1. GaCu3Sr4 in Pmm2: r2SCAN ρλ along the worst axis 53.3 ×10⁻¹⁶ Ω m²
2. Zn3Pd2Ba in Cmcm: r2SCAN ρλ along the worst axis 24.3 ×10⁻¹⁶ Ω m²
3. Sc5Co2In2Ga in P4/mbm: r2SCAN ρλ along the worst axis 28.5 ×10⁻¹⁶ Ω m²
4. MgZrPd2Ag2In2 in P-4m2: r2SCAN ρλ along the worst axis 23.5 ×10⁻¹⁶ Ω m²
5. AlRu6Ta5 in Immm: r2SCAN ρλ along the worst axis 23.7 ×10⁻¹⁶ Ω m²
6. MnNbGe in P-62m: r2SCAN ρλ along the worst axis 24.4 ×10⁻¹⁶ Ω m²
7. Y4RuSe2 in Cmcm: r²SCAN+rVV10 ρλ along the worst axis 66.7 ×10⁻¹⁶ Ω m²
8. CdPdSm in P-62m: r2SCAN ρλ along the worst axis 25.1 ×10⁻¹⁶ Ω m²
9. PdIrLa2Si4 in Amm2: r2SCAN ρλ along the worst axis 55.0 ×10⁻¹⁶ Ω m²
10. CoTaTe2 in P21/c: r²SCAN+rVV10 ρλ along the worst axis 222 ×10⁻¹⁶ Ω m²
11. Ga6Pd in Cmcm: r2SCAN ρλ along the worst axis 18.0 ×10⁻¹⁶ Ω m²
12. AgSb3S6 in P21/m: r2SCAN ρλ along the worst axis 136 ×10⁻¹⁶ Ω m²
13. ScZr2Ni9 in P4/mmm: r2SCAN ρλ along the worst axis 26.1 ×10⁻¹⁶ Ω m²
14. Pt2Ga13 in P-1: r2SCAN ρλ along the worst axis 22.2 ×10⁻¹⁶ Ω m²
15. Fe8TiZr3 in R3m: r2SCAN ρλ along the worst axis 16.3 ×10⁻¹⁶ Ω m², spin polarization P of the electric current 4 %
16. Pd6Ba2GeTe in C2/m: r2SCAN ρλ along the worst axis 40.5 ×10⁻¹⁶ Ω m²
17. BaRh2Ga5 in Immm: r2SCAN ρλ along the worst axis 22.0 ×10⁻¹⁶ Ω m²
18. PtRuNiU in Pmmm: r2SCAN ρλ along the worst axis 21.5 ×10⁻¹⁶ Ω m², spin polarization P of the electric current -30 %
19. InSc4N3 in P63/mmc: r2SCAN ρλ along the worst axis 263 ×10⁻¹⁶ Ω m²
20. Bi2MnRhO8 in Cmmm: r2SCAN ρλ along the worst axis 66.9 ×10⁻¹⁶ Ω m²
21. IrYB4 in Pbam: r2SCAN ρλ along the worst axis 35.2 ×10⁻¹⁶ Ω m²
22. BaAu2In2 in I4/mmm: r2SCAN ρλ along the worst axis 21.0 ×10⁻¹⁶ Ω m²
23. RuEuB4 in Pbam: r2SCAN ρλ along the worst axis 50.2 ×10⁻¹⁶ Ω m², spin polarization P of the electric current -21 %
24. Bi2In3 in C2/c: r²SCAN+rVV10 ρλ along the worst axis 33.3 ×10⁻¹⁶ Ω m²